Calculated properties

BaLaSi₄N₇ [P6₃mc, hexagonal] was studied in r2SCAN, where its c_V(298 K) equals 0.431 kJ/(kg K).

TlSmSe₂ [R3̄m, rhombohedral] was studied in r2SCAN+rVV10, where its c_V(298 K) equals 0.190 kJ/(kg K).

stannite Cu2ZnSiS4 [I-42m] was studied in r2SCAN, where its c_V(298 K) equals 0.501 kJ/(kg K).

Within r2SCAN, half-Heusler ThPtSn is found to have a c_V(298 K) of 0.134 kJ/(kg K).

ZnTe₆O₁₃ [R3̄, rhombohedral] was studied in r2SCAN, where its c_V(298 K) equals 0.381 kJ/(kg K).

CaSeO₃ [P2₁/c, monoclinic] was studied in r2SCAN, where its c_V(298 K) equals 0.580 kJ/(kg K).

Within r2SCAN, kukharenkoite-(La) (Ba₂La(CO₃)₃F) is found to have a c_V(298 K) of 0.437 kJ/(kg K).

Na6CoSe4 [P63mc] was studied in r2SCAN, where its c_V(298 K) equals 0.513 kJ/(kg K).

Within r2SCAN+U, YFeF₅ [C2/c, monoclinic] is found to have a c_V(298 K) of 0.631 kJ/(kg K).

Within r2SCAN, GeO2 [Pna21] is found to have a c_V(298 K) of 0.498 kJ/(kg K).

CaPtF₆ [R3̄, rhombohedral] was studied in r2SCAN, where its c_V(298 K) equals 0.470 kJ/(kg K).

La2Ti2O7 [P21] was studied in r2SCAN, where its c_V(298 K) equals 0.442 kJ/(kg K).

AgZn₂GaS₄ [I4̄2m, tetragonal] was studied in r2SCAN, where its c_V(298 K) equals 0.414 kJ/(kg K).

Within r2SCAN, AlAsO₄ [I4̄, tetragonal] is found to have a c_V(298 K) of 0.600 kJ/(kg K).

HfH₂Te [R3m, rhombohedral] was studied in r2SCAN, where its c_V(298 K) equals 0.198 kJ/(kg K).

Within r2SCAN, AgIn(SO₄)₂ [C2/m, monoclinic] is found to have a c_V(298 K) of 0.482 kJ/(kg K).

Within r2SCAN, Cu₃In₂(PO₄)₄ [P2₁/c, monoclinic] is found to have a c_V(298 K) of 0.522 kJ/(kg K).

GdSF [P4/nmm, tetragonal] was studied in r2SCAN, where its c_V(298 K) equals 0.326 kJ/(kg K).

MgTi₂VO₆ [R3, rhombohedral] was studied in r2SCAN+U, where its c_V(298 K) equals 0.697 kJ/(kg K).